formula	space group	system	theory	result
Pt2NiAg	R-3m	-	HISS	net magnetic moment μ 0.45 μB per atom
Ba4Ge2Bi5	P2/m	-	r²SCAN+rVV10	Bi 6s orbital occupancy per atom 1.8; DOS-weighted average of E − EF over occupied Bi 6s states -10.70 eV; Bi 6p orbital occupancy per atom 3.8; DOS-weighted average of E − EF over occupied Bi 6p states -2.20 eV
AsSO5	P-1	-	DFT (r2SCAN)	E_form -1.12 eV atom⁻¹
double perovskite Sr2AlTaO6	Fm-3m	Se substituting for Ta, 1 in 4	DFT (r2SCAN)	total spin moment per cell 1 μ_B; largest local spin magnetic moment μ_spin 0.183 μ_B
ZrSc2S3	P63/mmc	-	hybrid DFT (HSE06)	theoretical energy gap 0.00 eV
TiPtP	P-62m	-	DFT (r2SCAN)	atomic volume 14.6 Å³/atom
C14H14CuN8O12	P-1	-	r²SCAN+rVV10	N 2p orbital occupancy per atom 2.7; occupied N 2p band centre relative to the VBM -6.42 eV; H 1s orbital occupancy per atom 0.6; occupied H 1s band centre relative to the VBM -6.82 eV
C10H11N3O4	P-1	-	r²SCAN+rVV10	C 2p orbital occupancy per atom 2.6; occupied C 2p band centre relative to the VBM -5.13 eV; H 1s orbital occupancy per atom 0.6; occupied H 1s band centre relative to the VBM -5.99 eV; O 2p orbital occupancy per atom 4.7; occupied O 2p band centre relative to the VBM -3.29 eV
NbEuBa2O6	C2/c	-	DFT (r2SCAN)	electron effective mass m* 9.10 m0
Au5Y	F-43m	-	DFT (r2SCAN)	compression modulus 133 GPa
InCa2	Pnma	-	DFT (r2SCAN)	plasma energy ħω_p along a 2.1 eV; plasma frequency along the b axis 1.9 eV; plasma frequency ωp along c 1.5 eV
AlInCl4 (001)	Pnma	top layer Cl, then Cl and 2 Cl, from the bulk band edges	hybrid DFT (HSE06)	conduction band minimum below the vacuum level 2.81 eV
Tl2Cd3Sb3	C2/m	-	r²SCAN+rVV10	average Bader charge of Cd 0.32 e; average Bader charge of Tl 0.33 e; average Bader charge of Sb -0.54 e
BiSbOS2	Cm	-	DFT (r2SCAN)	E_form -0.71 eV atom⁻¹
RhCoTa	C2/m	-1% biaxial strain in the (001) plane	hybrid DFT (HSE06)	theoretical energy gap 0.00 eV
rocksalt TiC	Fm-3m	-0.75% uniaxial strain along [001]	DFT (LDA)	density of electronic states g(E) within roughly 0.2 eV on either side of the Fermi level 0.144 states/eV per atom; strain-induced change in total energy 0.940 meV atom⁻¹; uniaxial stress (tension positive) -4.266 GPa